First-principles data

crystal & space group & case & method & remark & result \\
\hline
O$_{6}$SbY$_{3}$ & R$\bar{3}$ & - & PBE0-1/3 & - & calculated energy band gap 4.39 eV \\
CsNpS3 & Pm-3m & - & r2SCAN+rVV10 & - & average volume per atom 28.3 A^3/atom \\
AlWZr & R$\bar{3}$m & - & r²SCAN & - & Zr 4d partial density of states at the Fermi level per eV per Zr atom 0.66; W 5d partial density of states at the Fermi level per eV per W atom 0.50; Al 3p partial density of states at the Fermi level per eV per Al atom 0.17 \\
MnTiN2 & Pnma & - & r²SCAN & - & Mn 3d electron count per atom (filled states) 5.3; barycentre of the filled part of the Mn 3d band referenced to the Fermi energy -3.61 eV; Ti 3d electron count per atom (filled states) 2.3; barycentre of the filled part of the Ti 3d band referenced to the Fermi energy -4.50 eV; N 2p electron count per atom (filled states) 4.3; barycentre of the filled part of the N 2p band referenced to the Fermi energy -5.23 eV \\
MgRh2Sn & Fm-3m & - & r²SCAN & - & DOS at E$_{F}$ 0.40 per eV per atom \\
BeKO$_{9}$P$_{3}$ & P2$_{1}$2$_{1}$2$_{1}$ & - & r²SCAN & - & energy offset between the first and second valence bands 0.00 eV \\
BaZr(BO3)2 & R-3 & Er on Ba's site & r2SCAN with HSE06 band edges & - & zero-phonon line for hole capture in charge state 0 4.74 eV; relaxation energy for hole capture in charge state 0 1.20 eV; mean phonon energy of the q → q + 1 hole-capture transition with q = 0 89 meV; lower bound on the HR factor for hole capture at charge 0 13.5; classical energy barrier for hole capture by multiphonon emission at charge 0 2.59 eV; emission peak energy for radiative hole capture in charge state 0 3.53 eV \\
Au$_{2}$Pd$_{3}$Sc$_{2}$ & C2/m & - & r²SCAN & - & unscreened free-carrier plasma energy ħω_p 3.70 eV; minimum unscreened plasma energy over polarizations 3.21 eV; lowest plasmon energy 10.43 eV; fraction of incident sunlight absorbed by an opaque specimen 47 %; light transmittance τ$_{v}$ of a 10 nm layer 28 %; width of the photon-energy range with hyperbolic dispersion 0.00 eV \\
Zr3Nb2MoN6 & P3m1 & - & r²SCAN & doubtful & resistivity ρ at 300 K 150.7 μΩ·cm \\
CuInTe$_{2}$ & Pmn2$_{1}$ & - & r2SCAN+rVV10 & without LO-TO splitting & highest phonon wavenumber at q = 0 (without LO–TO splitting) 190 cm-1 \\
GaIrNiZn & F$\bar{4}$3m & - & r²SCAN & - & Ni 3d electron count per atom (filled states) 9.0; barycentre of the filled part of the Ni 3d band referenced to the Fermi energy -2.03 eV; Ir 5d electron count per atom (filled states) 8.3; barycentre of the filled part of the Ir 5d band referenced to the Fermi energy -3.20 eV; Zn 3d electron count per atom (filled states) 9.9; barycentre of the filled part of the Zn 3d band referenced to the Fermi energy -7.71 eV \\
IrSnSr & C2/m & - & r²SCAN & - & L* value 75; CIELAB red-green coordinate a* 0.00; CIELAB yellow-blue coordinate b* 7; C*$_{ab}$ 7 \\